formula; symmetry; case; method; spin magnetisation per atom [μ_B/atom]
Mn0.214Mg0.786V2O6; C2/m; random alloy; r2SCAN+U; 0.12